TaNb4C5 [Immm] | r2SCAN | unit cell volume 224.4 Å³ | number of formula units Z 2 | volume per atom 11.22 Å³
CsCdCl2Br [P4/mmm] | r2SCAN | unit cell volume (Z = 1) 153.6 Å³
In2Te2BrI [Cm] | r2SCAN+D4 | volume of the unit cell (12 atoms) 459.6 Å³
IrSi (iridium monosilicide) [P213] | r2SCAN | unit cell volume 106.5 Å³ | number of atoms in the cell 8
orthorhombic arsenic(V) oxide | B3LYP | conventional cell volume (Z = 4) 353.6 Å³
CuBeScS3 [R3m] | r2SCAN | conventional cell volume (hexagonal axes, 18 atoms) 304.4 Å³
Fe3Al [Fm-3m] | revTPSS | conventional cell volume 182.4 Å³ | number of atoms in the cell 16
V3AuC [Cmcm] | r2SCAN | unit-cell volume 254.6 Å³ | number of atoms in the cell 20
Ba3LaSn2O9 [P-3m1] | r2SCAN | cell volume 238.7 Å³ | number of atoms in the cell 15
Sr2FeI6 [Fm-3m] | PET-MAD-S 1.6 (machine-learned potential) | cell volume 1254 Å³ | number of formula units Z 4
La2AlGe [I-4m2] | PBE | cell volume (16 atoms) 447.0 Å³
Hf2Mo3Ge4 [P21/c] | r2SCAN | unit-cell volume (18 atoms) 295.1 Å³